Computed values

Within r2SCAN+rVV10, K3Ce3PuS8 (R-3m) is found to have a cohesive energy of 5.01 eV/atom, a states at Fermi level of 1.00 per eV per atom, an unenhanced Sommerfeld coefficient of 35.6 mJ/(mol K²), a density of 3.96 g/cm³ and a formation energy with spin-orbit coupling of -2.075 eV/atom.